Calculated properties

When Hg2SeO2F2 in P2/c is calculated with r2SCAN meta-GGA, the r2SCAN band gap without spin-orbit coupling is 3.58 eV.
When BaPdIn3 in Cmcm is calculated with r2SCAN meta-GGA, the cell volume per atom is 27.1 A^3/atom.
When La2MgPd3Ga4 in P-4m2 is calculated with r2SCAN meta-GGA, the Ga 4s electron count per atom (filled states) is 1.2, the occupied Ga 4s band center relative to the Fermi level is -6.32 eV, the Ga 4p electron count per atom (filled states) is 2.2 and the occupied Ga 4p band center relative to the Fermi level is -2.29 eV.
We ran r2SCAN+SOC on a neutral V_La center in Ba3MgLa3Se8 in R-3m (30 atoms per supercell) and found that its mean density of states in a window of roughly ±0.4 eV centred on EF is 0.106 states/eV per atom.